Simulation summary

Q: What does DFT (r2SCAN) give for BaPd3Cu2 in P6/mmm?
A: The E_hull is 0.0 meV atom⁻¹, the atomisation energy per atom is 4.07 eV per atom, the electronic DOS g(E_F) is 0.31 per eV per atom, the Sommerfeld constant without mass enhancement is 4.38 mJ/(mol K²) and the theoretical density is 8.91 g cm⁻³.

Q: What does r2SCAN+rVV10 give for Ca8Bi3Sb3 in C2?
A: The phonon contribution to the entropy (T = 50 K) is 95 J/(mol K), the phonon contribution to the entropy (T = 100 K) is 245 J/(mol K), the phonon contribution to the entropy (T = 200 K) is 455 J/(mol K), the phonon contribution to the entropy (T = 298 K) is 588 J/(mol K), the phonon contribution to the entropy (T = 600 K) is 827 J/(mol K) and the phonon contribution to the entropy (T = 1000 K) is 1005 J/(mol K).

Q: What does DFT (r2SCAN) give for BaCrS3 in P6_3/mmc, no. 194?
A: The E_hull is 93 meV atom⁻¹, the atomisation energy per atom is 4.32 eV per atom, the electronic DOS g(E_F) is 0.83 per eV per atom, the Sommerfeld constant without mass enhancement is 9.75 mJ/(mol K²) and the theoretical density is 4.29 g cm⁻³.

Q: What does DFT (r2SCAN) give for Ca3ZrTa3N8 in R-3m?
A: The E_hull is 64 meV atom⁻¹, the atomisation energy per atom is 6.39 eV per atom, the electronic DOS g(E_F) is 0.15 per eV per atom, the Sommerfeld constant without mass enhancement is 5.2 mJ/(mol K²), the theoretical density is 7.43 g cm⁻³ and the formation energy per atom including spin-orbit coupling is -1.445 eV per atom.

Q: What does DFT (PBEsol) give for post-perovskite calcium ruthenium trioxide (CaRuO3)?
A: The minimum optical phonon frequency ω_min at the Γ point (imaginary modes negative) is 90.69 cm-1, the average linear thermal expansion coefficient at 300 K is 8.732 ×10⁻⁶ K⁻¹, the Grüneisen coefficient at a temperature of 300 K is 1.492, the heat capacity at constant pressure (300 K) is 102.15 J/(mol K) and the S(298.15 K) is 96.00 J/(mol K).

Q: What does DFT (r2SCAN) give for NiZnSb2 in P-3m1?
A: The E_hull is 67 meV atom⁻¹, the atomisation energy per atom is 2.93 eV per atom, the electronic DOS g(E_F) is 0.38 per eV per atom, the Sommerfeld constant without mass enhancement is 3.60 mJ/(mol K²), the theoretical density is 7.76 g cm⁻³ and the formation energy per atom including spin-orbit coupling is -0.123 eV per atom.

Q: What does DFT (r2SCAN) give for MgZr3NiIr2Al2 in Amm2, no. 38?
A: The E_hull is 28 meV atom⁻¹, the atomisation energy per atom is 5.76 eV per atom, the electronic DOS g(E_F) is 0.57 per eV per atom, the Sommerfeld constant without mass enhancement is 11.97 mJ/(mol K²), the theoretical density is 8.51 g cm⁻³ and the formation energy per atom including spin-orbit coupling is -0.772 eV per atom.

Q: What does PBEsol+DMFT give for W2V2S5Te3 in P3m1, no. 156?
A: The electronic specific heat coefficient C_el/T is 47.88 mJ/(mol K²).

Task: estimate the DFT (r2SCAN) result for LaPdGaAl2 in Imm2, no. 44.
Answer: E_hull 66 meV atom⁻¹, atomisation energy per atom 4.36 eV per atom, electronic DOS g(E_F) 0.44 per eV per atom, Sommerfeld constant without mass enhancement 5.25 mJ/(mol K²) and theoretical density 6.04 g cm⁻³

Task: estimate the DFT (r2SCAN) result for CaYSi4 in Immm, no. 71.
Answer: E_hull 91 meV atom⁻¹, atomisation energy per atom 4.59 eV per atom, electronic DOS g(E_F) 0.42 per eV per atom, Sommerfeld constant without mass enhancement 5.94 mJ/(mol K²) and theoretical density 3.37 g cm⁻³

Q: What does DFT (r2SCAN) give for Mg3WRh4 in I4/mmm, no. 139?
A: The E_hull is 9 meV atom⁻¹, the atomisation energy per atom is 4.83 eV per atom, the electronic DOS g(E_F) is 0.22 per eV per atom, the Sommerfeld constant without mass enhancement is 4.24 mJ/(mol K²), the theoretical density is 9.43 g cm⁻³ and the formation energy per atom including spin-orbit coupling is -0.464 eV per atom.

Task: estimate the DFT (r2SCAN) result for Sc5GaS4 in I4/m, no. 87.
Answer: E_hull 17 meV atom⁻¹, atomisation energy per atom 5.31 eV per atom, electronic DOS g(E_F) 0.34 per eV per atom, Sommerfeld constant without mass enhancement 8.0 mJ/(mol K²) and theoretical density 3.82 g cm⁻³

Task: estimate the DFT (r2SCAN) result for CaLa2Ru6P6 in Immm, no. 71.
Answer: E_hull 2 meV atom⁻¹, atomisation energy per atom 5.65 eV per atom, electronic DOS g(E_F) 0.42 per eV per atom, Sommerfeld constant without mass enhancement 14.7 mJ/(mol K²) and theoretical density 7.05 g cm⁻³

Task: estimate the r2SCAN+rVV10 result for copper(II) tetrafluoroborate (Cu(BF4)2) in C2/m, no. 12.
Answer: molar heat capacity at constant volume at 50 K 52 J/(mol K), molar heat capacity at constant volume at 100 K 95 J/(mol K), molar heat capacity at constant volume at 200 K 152 J/(mol K), molar heat capacity at constant volume at 298 K 189 J/(mol K), molar heat capacity at constant volume at 600 K 241 J/(mol K) and molar heat capacity at constant volume at 1000 K 261 J/(mol K)

Q: What does PBEsol+DMFT give for VS3 in P-1, no. 2 (strained +3% in shear between [100] and [010])?
A: The electronic specific heat coefficient C_el/T is 15.644 mJ/(mol K²).

Q: What does PBEsol+DMFT give for TiTaW in P3m1, no. 156?
A: The electronic specific heat coefficient C_el/T is 8.133 mJ/(mol K²).